First-principles data

MgZnS2 in I-42d was studied in HSE06, where its minimum direct CB1–CB2 splitting near the CBM (HSE06, up to 5 eV) equals 0.56 eV.
Within HSE06, Tl₃SiTe₃ in P1̄ is found to have a minimum direct CB1–CB2 splitting near the CBM (HSE06, up to 5 eV) of 0.05 eV.
ZnIn2SnP4 in I-4 was studied in HSE06, where its minimum direct CB1–CB2 splitting near the CBM (HSE06, up to 5 eV) equals 0.65 eV.